Simulation summary

Sr$_{3}$ScFeO$_{6}$ [R$\bar{3}$c] was studied in r²SCAN, where its total magnetic moment equals 0.00 μB/formula unit.

Ba$_{2}$CoO$_{4}$ [Pnma] was studied in r2SCAN+U, where its total magnetic moment equals 0.00 μB/formula unit.

Within r²SCAN, NaLiAs$_{2}$S$_{4}$ [Pc] is found to have a total magnetic moment of 0.00 μB/formula unit.

Sc$_{16}$Mo$_{7}$SeO$_{48}$ [Fmmm] was studied in r2SCANh, where its total magnetic moment equals 0.00 μB/formula unit.

Ba$_{8}$PdTe$_{5}$O$_{24}$ [P2$_{1}$/m] was studied in r²SCAN (remark: the magnetic order is undecided), where its total magnetic moment equals 0.00 μB/formula unit.

Ge$_{2}$TeSe [R$\bar{3}$m] was studied in HSE06+D3, where its total magnetic moment equals 0.00 μB/formula unit.

Sr3Mg2In9 [Immm] was studied in r²SCAN, where its total magnetic moment equals 0.00 μB/formula unit.

AlMo$_{3}$N$_{5}$ [P2/c] was studied in r²SCAN, where its total magnetic moment equals 0.00 μB/formula unit.

Within r2SCAN+rVV10, Pb$_{2}$EuI$_{6}$ [R$\bar{3}$m] is found to have a total magnetic moment of 7.00 μB/formula unit.

Within GGA-PBE, MnO [I$\bar{4}$m2] is found to have a total magnetic moment of 0.00 μB/formula unit.

CsSbP$_{2}$S$_{6}$ [P2$_{1}$] was studied in GGA-PBE, where its total magnetic moment equals 0.00 μB/formula unit.

KNa$_{4}$Ca$_{4}$V$_{4}$O$_{16}$F [I$\bar{4}$] was studied in r²SCAN, where its total magnetic moment equals 0.00 μB/formula unit.

Within r²SCAN, Mn3Cu4Ge2 [P-62m] is found to have a total magnetic moment of 10.71 μB/formula unit.

K$_{4}$ReO$_{5}$ [I4] was studied in r²SCAN, where its total magnetic moment equals 1.0 μB/formula unit.

Within HSE06+D3, BaSbO$_{2}$Cl [Cmcm] is found to have a total magnetic moment of 0.00 μB/formula unit.

FrGaTe2 [I4/mcm] was studied in r2SCAN+rVV10, where its total magnetic moment equals 0.00 μB/formula unit.